Simulation summary

When In2Se3 (Cc) is calculated with r²SCAN+rVV10 and r²SCAN, the Fröhlich α (electrons) is 0.554, the conduction-band polaron binding energy is 11 meV, the polaron-renormalized electron effective mass is 0.15 mₑ, the Fröhlich polaron coupling constant for holes is 1.11, the stabilisation energy of the hole polaron is 23 meV and the average ħω_LO is 19 meV.
We ran r²SCAN+rVV10 and r²SCAN on triclinic MgAl$_{2}$TeSe$_{3}$ (P1, #1) and found that its Fröhlich α (electrons) is 0.688, its conduction-band polaron binding energy is 28 meV, its polaron-renormalized electron effective mass is 0.43 mₑ, its Fröhlich polaron coupling constant for holes is 1.29 and its stabilisation energy of the hole polaron is 52 meV.
When tetragonal KAgF$_{4}$ (potassium tetrafluoroargentate(III)) (I4/mcm, #140) is calculated with r²SCAN, the Fröhlich α (electrons) is 10.5, the Fröhlich polaron coupling constant for holes is 8.62 and the average ħω_LO is 29 meV.
We ran r²SCAN+rVV10 and r²SCAN on monoclinic NaH$_{2}$AsO$_{4}$·H$_{2}$O (P2$_{1}$/m, #11) and found that its Fröhlich α (electrons) is 2.78, its conduction-band polaron binding energy is 184 meV, its polaron-renormalized electron effective mass is 0.97 mₑ, its Fröhlich polaron coupling constant for holes is 10.7 and its average ħω_LO is 64 meV.